| Formula | Symmetry | Case | Functional | Result |
|---|---|---|---|---|
| RhPdBi4 (101) surface | P4/mmm | slab thickness = 11.6 Å | PET-MAD-S 1.6 (machine-learned potential) | surface energy per unit area 0.50 J m⁻² |
| Rb(N2)(N3) | Pmmn | - | r2SCAN+rVV10 shifted to the HSE06 gap | index of refraction for a-polarized light (589 nm) 1.49; refractive index n_b at 589 nm 2.01; c-axis refractive index at 589 nm 1.48 |
| Sr3LaSe4 | Cmmm | - | r2SCAN+rVV10 | 11 component of the elastic stiffness tensor in Voigt notation 93.7 GPa; 12 component of the elastic stiffness tensor in Voigt notation 15.2 GPa; 13 component of the elastic stiffness tensor in Voigt notation 51.3 GPa; 22 component of the elastic stiffness tensor in Voigt notation 129 GPa; 23 component of the elastic stiffness tensor in Voigt notation 15.1 GPa; 33 component of the elastic stiffness tensor in Voigt notation 94.5 GPa |
| La12Cu5Sn | Immm | - | r²SCAN | heat of formation -0.19 eV per atom |
| CuAu-type InGaAs2 | - | S at the As position paired with an In vacancy defect (S_As–Vac_In), ordered alloy phase | r²SCAN | acceptor ionization energy (0/-1) -0.01 eV; charge-state transition level (-1/-2) referenced to the VBM 0.34 eV |
| NbRh2Co | Ama2 | - | PBEsol | electronic density of states near the Fermi level (within about 0.2 eV) 0.764 states/eV per atom; modulus of rigidity (Hill average) 137.3 GPa; E_Hill 352.8 GPa; Poisson's ratio ν_H in the Hill approximation 0.285; longitudinal sound velocity v_l (polycrystalline) 6.426 km s⁻¹; transverse wave speed c_T in a polycrystalline solid 3.523 km s⁻¹ |
| Ta6Cr5Mn | Immm | - | r²SCAN | main component V_zz of the EFG tensor at Mn 0.05 ×10²¹ V/m²; (V_xx − V_yy)/V_zz at the Mn site 0.24; magnitude of e²qQ/h at the Mn site 0.373 MHz; highest-frequency Mn NQR line 0.110 MHz |
| Rh2NiAl | Fm-3m | (110) surface, 6.2 Å film | r²SCAN | magnetic moment 0.52 μ_B/atom |